With r2SCAN+rVV10, we obtain for TlGa2B3O9 (space group P-3c1) a total magnetic moment of 0.00 μB per formula unit.
With DFT (r2SCAN), we obtain for ScPdAg2 (space group I4/mmm) a net magnetic moment of 0.00 μB per formula unit.